Q: What does GGA-PBEsol give for cubic Fe3Pb (Fm-3m)?
A: The unit cell volume is 219.7 Å³ and the number of atoms in the cell is 16.

Task: estimate the r²SCAN result for cubic Fe4IrV (F-43m).
Answer: volume of the conventional unit cell 301.4 Å³ and number of atoms in the cell 24

Task: estimate the r²SCAN result for monoclinic FeMnPt2 (C2/m).
Answer: cell volume 116.0 Å³, number of formula units Z 2 and volume per atom 14.50 Å³

Task: estimate the MACE-MPA-0 (machine-learned potential) result for rhombohedral ordered RuSn0.25Si0.75 (R3).
Answer: unit cell volume (hexagonal axes) 345.7 Å³ and number of atoms in the cell 24